PET-MAD, harmonic, at constant volume, on a structure that the potential relaxed and DFT didn't gives ThRu₂ in Fd3̄m a harmonic phonon heat capacity at 298 K calculated with a machine-learned potential of 72.9 J/(mol K).
r²SCAN, harmonic, at constant volume predicts that CaHg₂ in I4/mmm has a molar heat capacity at constant volume at 298 K (harmonic, r²SCAN) of 73.5 J/(mol K).